Computed values

compound; symmetry; case; method; remark; energy to exchange two nearby atoms [eV]
triclinic Sb16Se21S3; P-1; interchange of one S atom and one Se atom, charge: 0; r2SCAN+rVV10; -; -0.02
tetragonal AgHg2InTe4; I-42m; interchange of one Ag atom and one Hg atom, charge: 0; r2SCAN+rVV10; -; 0.13
YbHgSn; P63mc; Hg and Sn on each other's sites, charge: 0; r2SCAN meta-GGA; -; 0.56
tetragonal ScNiC2; P4/nmm; interchange of one Ni atom and one Sc atom, charge: 0; r2SCAN meta-GGA; ends as another defect, in which an exchanged atom lies far from the site that it was given; 3.59
delafossite AgRhO2; -; interchange of one Ag atom and one Rh atom, charge: 0; r2SCAN meta-GGA; -; 3.46
Th3As4; I-43d; As and Th on each other's sites, charge: 0; r2SCAN+rVV10; -; 10.50
orthorhombic Si2(CN2)N2; Aea2; interchange of one C atom and one N atom, charge: 0; r2SCAN meta-GGA; -; 2.93
orthorhombic Ti3B4; Immm; interchange of one B atom and one Ti atom, charge: 0; r2SCAN meta-GGA; -; 8.84
hexagonal Sr4Nb2O9; P63/m; interchange of one Nb atom and one Sr atom, charge: 0; r2SCAN meta-GGA; -; 3.42
tetragonal LaFe9Si4; I4/mcm; interchange of one Fe atom and one Si atom, charge: 0; r2SCAN meta-GGA; -; 0.60
monoclinic Ba5Sb5As2; C2/m; interchange of one As atom and one Sb atom, charge: 0; r2SCAN+rVV10; -; -0.05
Ge8Te7Se; R3m; Ge and Te on each other's sites, charge: 0; r2SCAN+rVV10; -; 1.25
triclinic Ag2Cu(NO3)4; P-1; interchange of one Ag atom and one Cu atom, charge: 0; r2SCAN meta-GGA; -; 0.89
MnP-type NiSi; -; interchange of one Ni atom and one Si atom, charge: 0; r2SCAN meta-GGA; -; 2.69
hexagonal SrAl12O19; P63/mmc; interchange of one Al atom and one Sr atom, charge: 0; r2SCAN meta-GGA; ends as another defect, in which an exchanged atom lies far from the site that it was given; 6.65
monoclinic Lu2GeO5; P21/c; interchange of one Ge atom and one Lu atom, charge: 0; r2SCAN meta-GGA; -; 2.80
hexagonal Zr4Al3; P6/mmm; interchange of one Al atom and one Zr atom, charge: 0; r2SCAN meta-GGA; -; 2.58